{"compound": "Cu-Sn compound Cu3Sn", "space_group": "Pmmn", "method": "DFT-PBE", "unit cell volume [Å³]": 117.1, "number of formula units Z": 2}
{"compound": "C7H8CdN4O5S", "space_group": "P2_1", "method": "r2SCAN+rVV10", "unit cell volume [Å³]": 520.5, "number of formula units Z": 2}
{"compound": "Rh-Cu-Al compound Rh2CuAl", "space_group": "P4/mmm", "method": "WC", "unit cell volume [Å³]": 51.83, "number of formula units Z": 1, "volume per atom [Å³]": 12.96}
{"compound": "Cd2Zn3S2Se3", "space_group": "R3m", "method": "r2SCAN50", "unit cell volume (hexagonal axes) [Å³]": 705.9, "number of formula units Z": 3}
{"compound": "MnPt", "space_group": "P4/mmm", "method": "PBE0", "unit cell volume [Å³]": 30.18, "number of formula units Z": 1, "volume per atom [Å³]": 15.09}
{"compound": "TaNbSb2", "space_group": "Imm2", "method": "PET-OMat-S+D3(BJ) (machine-learned potential)", "unit cell volume (8 atoms) [Å³]": 166.2}
{"compound": "Ba4AgI3", "space_group": "P2/c", "method": "r2SCAN+rVV10", "unit cell volume [Å³]": 676.0, "number of atoms in the cell": 16}
{"compound": "Mn-Cu-Al compound Mn2CuAl3", "space_group": "Cmmm", "method": "DFT-r2SCAN", "unit cell volume (12 atoms) [Å³]": 161.9}